LaTaNbAu₂ (#119) by HSE06 → cell volume V (10 atoms) 218.3 Å³
rock-salt holmium mononitride by r2SCAN → cell volume V (8 atoms) 114.6 Å³
KAlZr₂O₆ (#38) by SevenNet-0 (machine-learned potential) → cell volume V 380.5 Å³, number of atoms in the cell 20
RhTeI (#186) by r2SCAN+rVV10 → cell volume V (Z = 2) 166.5 Å³